Crystal  Space group  Functional  Cell volume V [Å³]  Number of formula units Z
Ba₃SrAg₄As₂Sb₂  Cm  MACE-MPA-0 (machine-learned potential)  705.2  2